DFT results

trigonal AgGaSeTe (P3m1)
functional: DFT (PBEsol)
cell volume V (4 atoms): 87.84 Å³

RhBe (Pm-3m)
functional: DFT (PBEsol)
cell volume V: 20.86 Å³
number of atoms in the cell: 2

orthorhombic BaSrHfZrO6 (Pmmm)
functional: SevenNet-0 (machine-learned potential)
cell volume V: 148.0 Å³
number of formula units Z: 1

monoclinic Ru2Pt (C2/c)
functional: revPBE
cell volume V: 174.2 Å³
number of atoms in the cell: 12

Fe3Ni2 (P4/mmm)
functional: r2SCAN+rVV10
cell volume V: 112.0 Å³
number of formula units Z: 2

orthorhombic Y3MgNi2Ag (Pmmn)
functional: r2SCAN meta-GGA
cell volume V: 305.8 Å³
number of atoms in the cell: 14

TaCuZn2 (P4mm)
functional: DFT (PBEsol)
cell volume V (4 atoms): 56.03 Å³

cubic Zr6InGa (Pm-3)
functional: r2SCAN meta-GGA
cell volume V: 173.2 Å³
number of formula units Z: 1

monoclinic BaPTe3 (P21/c)
functional: r2SCAN+rVV10
cell volume V: 700.2 Å³
number of formula units Z: 4
volume per atom: 35.01 Å³

A15 Mo3Sn (Pm-3n)
functional: LAK
cell volume V (8 atoms): 137.9 Å³

La4Sb3P (Pm-3m)
functional: DFT (PBEsol)
cell volume V (8 atoms): 255.4 Å³

cubic V3Al2N (P4132)
functional: r2SCAN meta-GGA
cell volume V (24 atoms): 285.8 Å³
volume per atom: 11.91 Å³